Calculated properties

GaNbPd (#107)
functional: DFT (r2SCAN)
remark: metallic, and in good metals electrons carry most of the heat
electronic heat conductivity λe at room temperature by the Wiedemann–Franz–Lorenz law: 48 W m⁻¹ K⁻¹
B/G ratio: 2.45
longitudinal acoustic velocity: 5.42 km/s
transverse sound velocity: 2.79 km/s
average elastic wave velocity vm: 3.12 km/s
Debye temperature: 373 K
minimum lattice thermal conductivity: 0.98 W m⁻¹ K⁻¹

YZrNi4Ga2 (P-6m2)
functional: DFT (r2SCAN)
remark: metallic, and in good metals electrons carry most of the heat
electronic heat conductivity λe at room temperature by the Wiedemann–Franz–Lorenz law: 28 W m⁻¹ K⁻¹
B/G ratio: 2.47
longitudinal acoustic velocity: 5.16 km/s
transverse sound velocity: 2.65 km/s
average elastic wave velocity vm: 2.97 km/s
Debye temperature: 356 K
minimum lattice thermal conductivity: 0.95 W m⁻¹ K⁻¹